DFT results

monoclinic Ca4Hf4O11 [Pm, No. 6] (600 K) was studied in DFT-r2SCAN, where its lattice thermal conductivity (a) equals 2.2 W/(m K), its lattice thermal conductivity (b) equals 1.8 W/(m K) and its lattice thermal conductivity (c) equals 2.1 W/(m K).